Simulation summary

1. AlNa3P2 in Ibam, orthorhombic: r²SCAN+rVV10 maximum stress-optic coefficient 18.72 per TPa, maximum M2 (longitudinal acoustic mode) 5.38 10⁻¹⁵ s³/kg, largest Brillouin scattering figure of merit n⁷p²/ρv 158 10⁻⁹ m² s/kg